Computed values

compound & symmetry & method & conventional cell volume (hexagonal axes) [Å³] & number of formula units Z \\
\hline
rhombohedral CdHgSTe & R3m & DFT-PBEsol & 354.5 & 3 \\